Task: estimate the r2SCAN+U result for Ba3BiPu2O9 in Cm.
Answer: unit cell volume (Z = 2) 513.0 Å³

Q: What does r2SCAN+rVV10 give for orthorhombic potassium triselenide (K2Se3) in Cmc21?
A: The unit cell volume (20 atoms) is 597.2 Å³.

Task: estimate the SOGGA11 result for triclinic Ga3Sr2Ba in P-1.
Answer: unit cell volume 491.1 Å³ and number of formula units Z 2

Task: estimate the GGA-PBE result for Au in Cmcm.
Answer: unit cell volume 72.06 Å³, number of atoms in the cell 4 and volume per atom 18.02 Å³

Task: estimate the MACE-MPA-0 (machine-learned potential) result for YO2 in C2/m.
Answer: unit cell volume 159.2 Å³ and number of formula units Z 4

Q: What does r2SCAN+rVV10 give for Ba5Sb4 in Cmce?
A: The unit cell volume is 1466 Å³ and the number of formula units Z is 4.

Task: estimate the rVV10 result for monoclinic SnZrSe2Te2 in Pm.
Answer: unit cell volume (6 atoms) 182.0 Å³

Task: estimate the PET-OMat-S (machine-learned potential) result for orthorhombic Ni4PdCo3 in Pmm2.
Answer: unit cell volume (8 atoms) 91.41 Å³

Q: What does vdW-DF3-opt2 give for monoclinic SbTeSe in C2/m?
A: The unit cell volume is 358.8 Å³ and the number of atoms in the cell is 12.

Q: What does GGA-PBEsol give for MnFe8Co3Pd4 in P4mm?
A: The unit cell volume is 192.4 Å³, the number of atoms in the cell is 16 and the volume per atom is 12.03 Å³.

Task: estimate the SevenNet-l3i5 (machine-learned potential) result for tetragonal CuNi2Co in I4/mmm.
Answer: unit cell volume 87.78 Å³ and number of atoms in the cell 8

Task: estimate the r²SCAN result for La3Cu2In9 in Immm.
Answer: unit cell volume 693.8 Å³, number of atoms in the cell 28 and volume per atom 24.78 Å³

Q: What does r2SCAN+rVV10 give for ZnSe2O5 in Pbcn?
A: The unit cell volume is 421.8 Å³ and the number of formula units Z is 4.

Q: What does r²SCAN give for orthorhombic Mn3MgSeTe3 in Amm2 (remark: not the ground state)?
A: The unit cell volume (Z = 2) is 494.2 Å³.

Task: estimate the r²SCAN result for triclinic In6Mg6Li6Te17Se in P1.
Answer: unit cell volume (36 atoms) 1195 Å³

Task: estimate the r2SCAN+rVV10 result for orthorhombic Ti2HfN4 in Cmcm.
Answer: unit cell volume 286.2 Å³ and number of formula units Z 4

Task: estimate the r²SCAN result for monoclinic VTi5C3 in C2/m.
Answer: unit cell volume 928.8 Å³ and number of atoms in the cell 72

Task: estimate the HSE06+D3 result for trigonal bismuth telluroiodide (BiTeI) in P3m1.
Answer: unit cell volume (Z = 1) 106.7 Å³ and volume per atom 35.57 Å³

Task: estimate the r²SCAN result for rhombohedral ZrPdRa2O6 in R-3m.
Answer: unit cell volume (hexagonal axes, Z = 6) 915.0 Å³

Task: estimate the GGA-PBEsol result for tetragonal MgPbSe2 in P4/mmm.
Answer: unit cell volume 99.80 Å³ and number of formula units Z 1

Q: What does WC give for cubic SrRuO3 in Pm-3m?
A: The unit cell volume is 60.53 Å³, the number of formula units Z is 1 and the volume per atom is 12.11 Å³.

Task: estimate the GGA-PBEsol result for 2H-CuGaO2 in P63/mmc.
Answer: unit cell volume (Z = 2) 88.33 Å³ and volume per atom 11.04 Å³

Q: What does PET-OMat-S (machine-learned potential) give for SiSn in Pnnm?
A: The unit cell volume is 222.2 Å³ and the number of atoms in the cell is 8.

Q: What does r2SCAN+rVV10 give for monoclinic Zn3Sr2BaO6 in C2?
A: The unit cell volume is 372.2 Å³ and the number of formula units Z is 2.